Calculated properties

Task: estimate the r2SCAN+rVV10 result for SrTiNiAs2 in I-4m2.
Answer: calculated band gap 0.00 eV

Task: estimate the r2SCAN+rVV10 with HSE06 band edges result for a N vacancy defect in triclinic C$_{16}$H$_{12}$N$_{2}$O$_{8}$ in P$\bar{1}$ (2i Wyckoff site with reduced coordinates (0.23, 0.19, 0.63)).
Answer: transition level above valence band (0/-1) 2.90 eV and transition level below conduction band (0/-1) 0.35 eV